Computed values

* PdCrSbO₆ [#102]: r²SCAN+U (remark: without LO-TO splitting) highest optical phonon frequency at Γ 764 1/cm
* CuInSn [#216]: DFT (LDA) (remark: without LO-TO splitting) highest optical phonon frequency at Γ 155 1/cm
* CrRu2Ga [Fm-3m]: DFT (PBEsol) (remark: without LO-TO splitting) highest optical phonon frequency at Γ 241 1/cm
* Ta4Nb5 [I4/mmm]: DFT (PBEsol) (remark: without LO-TO splitting) highest optical phonon frequency at Γ 188 1/cm
* Sr3AsP [Pmmn]: SevenNet-0 (machine-learned potential) (remark: without LO-TO splitting) highest optical phonon frequency at Γ 206 1/cm
* AlB2-type TiB2 [P6/mmm], +2.4% biaxial strain in the (10-10) plane, other dimensions held: DFT (PBEsol) (remark: without LO-TO splitting) highest optical phonon frequency at Γ 881 1/cm
* Ag₂B₂SeTe₃ [#5], -1.5% biaxial strain in the (001) plane: DFT (r2SCAN) (remark: without LO-TO splitting) highest optical phonon frequency at Γ 558 1/cm
* Os₂O₅ [#12]: DFT (PBEsol) (remark: without LO-TO splitting) highest optical phonon frequency at Γ 867 1/cm